DFT results

compound	symmetry	functional	result
Cs4BaSr3As2Sb2	Fmm2	PET-OMAD-S+D3(BJ) (machine-learned potential)	unit-cell volume 1976 Å³; number of formula units Z 4
BaH2	Pnma	DFT-PBEsol	unit-cell volume (Z = 4) 210.0 Å³
Ag2HgGeS4	Pc	DFT-r2SCAN	unit-cell volume 370.7 Å³; number of formula units Z 2; volume per atom 23.17 Å³
YScInN3	Imm2	PET-OMAD-S (machine-learned potential)	unit-cell volume (Z = 2) 152.3 Å³
PdAuSn	I4/mmm	PET-OMAD-S (machine-learned potential)	unit-cell volume (12 atoms) 221.3 Å³
Hf2TiN4	R3m	DFT-r2SCAN	unit-cell volume (hexagonal axes, Z = 6) 524.6 Å³
Zr2MoSi2	P4/mbm	DFT-r2SCAN	unit-cell volume 171.2 Å³; number of atoms in the cell 10
CaEu2IrO6	P21/c	DFT-r2SCAN	unit-cell volume (20 atoms) 263.6 Å³